DFT results

r2SCAN run on Mn4NbHf (#164) finished: computed band gap with spin-orbit coupling = 0.00 eV
HSE06 run on SnZn3K4F12 (#229) finished: computed band gap with spin-orbit coupling = 4.51 eV
r2SCAN+rVV10 run on Au2InGaTe4 (I-4) finished: computed band gap with spin-orbit coupling = 0.00 eV
HSE06 run on HfAsSe (#71) finished: computed band gap with spin-orbit coupling = 0.00 eV